compound, symmetry, case, functional, remark, result
Cu2Ba4Si21, Ama2, -, r²SCAN, -, Bader partial charge averaged over Ba sites 1.32 e; Bader partial charge averaged over Cu sites -0.34 e; Bader partial charge averaged over Si sites -0.22 e
V3CaO7, Pnma, "double counting: following, bands: pbesol, kelvin: 600", PBEsol+DMFT at 600 K, -, "spectral weight on magnetic ions normalised to the total at the poorer edge of the DMFT energy gap, assigned 0 if there is no gap or a broad band sets it 81 %"
Sn3Pd, Cmce, +3% biaxial strain in the (100) plane, r²SCAN, -, electronic density of states near the Fermi level (within about 0.4 eV) 0.364 states/eV per atom; mean in-plane stress σ∥ (positive = tensile) 3.964 GPa
BiB3F12, P63/m, -, r²SCAN, -, mean on-site force constant Φii of Bi 185 N/m; mean on-site force constant Φii of B 571 N/m; mean on-site force constant Φii of F 217 N/m
BaSbSe2F, P4/nmm, -, r2SCAN+rVV10, -, average electron effective mass 0.10 m₀
IrRhNiV, Pmmm, -, r²SCAN, -, bare plasma frequency ωpl 4.40 eV; root mean square (RMS) electron velocity on the Fermi surface 4.00 ×10⁵ m/s; λ × ρ0 11.4 ×10⁻¹⁶ Ω m²; lowest plasma frequency ωp 4.08 eV; ħω_p (max) 4.73 eV; ρλ along the most favorable axis 10.3 ×10⁻¹⁶ Ω m²
CrMnAgS4, Imma, -, r²SCAN, -, mean on-site force constant Φii of Ag 76 N/m; mean on-site force constant Φii of Mn 172 N/m; mean on-site force constant Φii of Cr 183 N/m; mean on-site force constant Φii of S 140 N/m
Sr2MgSbO6, Fm-3m, -, r²SCAN, -, imaginary part of the dielectric constant due to interband transitions at 3 eV 0.03; imaginary part of the dielectric constant due to interband transitions at 5 eV 0.08
Pt3NiZr4Ge4, Pm, +1.5% uniaxial strain along [010], r²SCAN, -, longest Pt–neighbour distance in the first coordination sphere 3.170 Å; mean strain normal to the load axis -0.466 %
Zn3HgCd3Te7, R3m, -, r²SCAN, -, lowest zone-center optical phonon frequency (negative if imaginary) 16.10 cm^-1
Rb2GeTe3, C2/m, -, r2SCAN+rVV10, -, principal EFG component Vzz at the Ge site -6.49 ×10²¹ V/m²; η of the EFG at Ge 0.70; magnitude of e²qQ/h at the Ge site 30.8 MHz; highest-frequency Ge NQR line 4.91 MHz
Na4C4P3N, Pmm2, -, HSE06, -, ΔEf 0.43 eV atom⁻¹
AuRhNiZr, Pmmm, -, r²SCAN, -, 5d orbital population per Au atom (occupied states) 9.5; band center ε_5d − EF of occupied Au states -6.05 eV
C36H30N4, P-1, -, r2SCAN+D3(BJ), doubtful: the cell isn't fully relaxed, lowest zone-center optical phonon frequency (negative if imaginary) 45.67 cm^-1
YCa4Se5, I4/m, -, r2SCAN+rVV10, -, stiffness matrix element C11 131 GPa; stiffness matrix element C12 29.8 GPa; stiffness matrix element C13 18.5 GPa; stiffness matrix element C33 146 GPa; stiffness matrix element C44 29.9 GPa; stiffness matrix element C66 41.6 GPa
ordered Hf0.75Zr0.25O2, P-1, holes in the valence band, r2SCAN + spin-orbit coupling, -, S at carrier concentration 1e+18 cm⁻³ and T = 600 K 756 uV/K; S at carrier concentration 1e+19 cm⁻³ and T = 600 K 557 uV/K; S at carrier concentration 1e+20 cm⁻³ and T = 600 K 359 uV/K; S at carrier concentration 1e+21 cm⁻³ and T = 600 K 163 uV/K
IrNb5Ta6, Immm, -, "r2SCAN+DMFT at 600 K with a fixed double counting, paramagnetic", -, energy gap from paramagnetic DMFT 0.0 eV; mass enhancement m*/m from DFT+DMFT 1.04; Sommerfeld coefficient γ per formula unit from DMFT 25.5 mJ/(mol K²); largest equal-time local moment along one axis in DMFT 1.71 μB; maximum persistent local magnetic moment along one axis in the paramagnetic state (DMFT) 0.12 μB
Ti4ON4, I4/m, (130) face, r²SCAN, -, surface energy per unit area 1.32 J m-2
PtIrNb6, Pm-3, -, r²SCAN, -, polycrystalline longitudinal sound velocity 5.607 km/s; vt (polycrystal) 2.947 km/s; ΘD (elastic) 380.6 K
ZrHfSc3, C2/m, -, r²SCAN, -, ΔEf 0.06 eV atom⁻¹
Sc6SbP3S2, C2/m, -, r²SCAN, -, ε1 at 633 nm 6.4; imaginary relative permittivity (2nk) at 633 nm 7.6
LiGeBO4, I-4, "V(B), in the growth that favours it most", r2SCAN with HSE06 band edges, further charges may be stable, energy of defect formation with the Fermi level at the gap centre 4.72 eV
TlBS2, R-3c, -, r2SCAN+rVV10, -, principal EFG component Vzz at the Tl site 4.11 ×10²¹ V/m²; η of the EFG at Tl 0.01; principal EFG component Vzz at the B site 2.33 ×10²¹ V/m²; η of the EFG at B 0.34; magnitude of e²qQ/h at the B site 2.29 MHz; highest-frequency B NQR line 1.17 MHz
Ti2RuO6, P312, on the lattice of TaTi2O6, PBEsol+DMFT, -, largest long-lived d-shell local moment in the paramagnetic state 1.645 μB; maximum instantaneous local moment of a d shell 2.050 μB